First-principles data

barium monoferrite (Fe2BaS4); r2SCAN meta-GGA; average QTAIM charge of Ba 1.59 e; average QTAIM charge of Fe 1.07 e; average QTAIM charge of S -0.93 e
Al4Ag2Mg3 [C2/m]; r2SCAN meta-GGA; average QTAIM charge of Mg 1.50 e; average QTAIM charge of Ag -1.73 e; average QTAIM charge of Al -0.26 e
Pt4Gd3 [R-3]; r2SCAN meta-GGA; average QTAIM charge of Gd 1.65 e; average QTAIM charge of Pt -1.24 e
Hf3Zr2Ge4 [P21/c]; r2SCAN meta-GGA; average QTAIM charge of Hf 1.26 e; average QTAIM charge of Zr 1.37 e; average QTAIM charge of Ge -1.63 e
Bi2La4O [I4/mmm]; r²SCAN+rVV10; average QTAIM charge of La 1.26 e; average QTAIM charge of Bi -1.80 e; average QTAIM charge of O -1.43 e
Ti2La3O4N3 [Immm]; r2SCAN meta-GGA; average QTAIM charge of La 2.03 e; average QTAIM charge of Ti 2.16 e; average QTAIM charge of O -1.37 e; average QTAIM charge of N -1.65 e
IrNaIO6 [P312]; r2SCAN meta-GGA; average QTAIM charge of Na 0.91 e; average QTAIM charge of Ir 1.88 e; average QTAIM charge of I 3.33 e; average QTAIM charge of O -1.02 e
Yb2Cs2SbP [P4mm]; r²SCAN+rVV10; average QTAIM charge of Cs 0.65 e; average QTAIM charge of Yb 1.30 e; average QTAIM charge of Sb -1.90 e; average QTAIM charge of P -1.99 e
WTlKF6 [P-31c]; r²SCAN+U; average QTAIM charge of K 0.91 e; average QTAIM charge of Tl 0.92 e; average QTAIM charge of W 2.73 e; average QTAIM charge of F -0.76 e
C8H9N3O3 [P21]; r²SCAN+rVV10; average QTAIM charge of C 0.21 e; average QTAIM charge of H 0.21 e; average QTAIM charge of O -0.76 e; average QTAIM charge of N -0.44 e
pyrite-type gold diantimonide; r2SCAN meta-GGA; average QTAIM charge of Au -0.66 e; average QTAIM charge of Sb 0.33 e
Ag3Ba6Ge5 [Cm]; r2SCAN meta-GGA; average QTAIM charge of Ba 1.18 e; average QTAIM charge of Ag -0.52 e; average QTAIM charge of Ge -1.11 e